Simulation summary

the titanium tungsten oxide TiWO$_5$ (Pmn2$_1$, No. 31) was studied in r2SCAN, where its unit cell volume equals 184.2 Å³ and its number of atoms in the cell equals 14.
Within Stillinger-Weber (force field), ordered Hg$_{0.5}$Zn$_{0.5}$S$_{0.75}$Te$_{0.25}$ (R3m, No. 160) is found to have a unit cell volume (hexagonal axes) of 575.8 Å³ and a number of atoms in the cell of 24.
Within r²SCAN+U+rVV10, the vanadium molybdenum oxide V$_3$MoO$_6$ (R3, No. 146) is found to have a unit cell volume (hexagonal axes) of 315.6 Å³ and a number of atoms in the cell of 30.
Within PET-OMAD-S (machine-learned potential), Ag$_2$GeS$_3$ (Cc, No. 9) is found to have a unit cell volume (Z = 4) of 516.0 Å³.
Within LDA, ordered In$_{0.5}$Al$_{0.5}$P (R-3m, No. 166) is found to have a unit cell volume (hexagonal axes) of 215.8 Å³ and a number of atoms in the cell of 12.
InGa$_3$PAs$_3$ (Pm, No. 6) was studied in PBEsol, where its unit cell volume equals 186.1 Å³ and its number of formula units Z equals 1.
Within rev-vdW-DF2, the molybdenum tantalum sulfide MoTaS$_4$ (P-6m2, No. 187) is found to have a unit cell volume (Z = 1) of 111.6 Å³ and a volume per atom of 18.60 Å³.
Within r2SCAN, the rubidium platinum germanide RbPt$_2$Ge$_2$ (I4/mmm, No. 139) is found to have a unit cell volume of 239.3 Å³ and a number of formula units Z of 2.
gallium iron oxide (Cm, No. 8) was studied in r2SCAN, where its unit cell volume (Z = 4) equals 215.6 Å³.
the Ba-Ni-Ga compound Ba$_2$Ni$_2$Ga (R-3m, No. 166) was studied in optB86b-vdW, where its unit cell volume (hexagonal axes) equals 429.8 Å³ and its number of formula units Z equals 3.
Within PBEsol, the Mo-Ag compound Mo$_5$Ag$_2$ (Fmmm, No. 69) is found to have a unit cell volume of 438.5 Å³ and a number of atoms in the cell of 28.
Within PET-OMat-S (machine-learned potential), Cu$_2$Cd$_3$HgGa$_2$Se$_8$ (C2, No. 5) is found to have a unit cell volume of 836.8 Å³ and a number of formula units Z of 2.